First-principles data

r2SCAN+rVV10 run on K4CeTb3S8 [R-3m] finished: magnetic moment at the cerium sites with the 4f moments of terbium omitted = 0.99 Bohr magnetons